crystal; symmetry; method; energy spacing of the two uppermost valence bands [eV]
AgTeO3; P2_1/c; r2SCAN; 0.00
CaAl12O19; P63mc; r2SCAN; 0.00
C16H18N2O9; P1; r2SCAN+rVV10; 0.40
SrAs3; C2/m; r2SCAN+rVV10; 0.63
GaAsO4; C222_1; r2SCAN; 0.00
MoPdRb2S4; Fddd; r2SCAN+rVV10; 0.24
Pb2KRbAs2; P3m1; r2SCAN+rVV10; 0.55
MgBa2S3; Pnma; r2SCAN+rVV10; 0.00
ordered SrTe0.5Se0.5; R3m; r2SCAN+rVV10; 0.00
Mg2Na3P5O16; P2/c; r2SCAN; 0.00
C25H32F6NO2PRu; P1; r2SCAN+rVV10; 0.02
Bi2NdK3Se6; C2/m; r2SCAN+rVV10; 0.12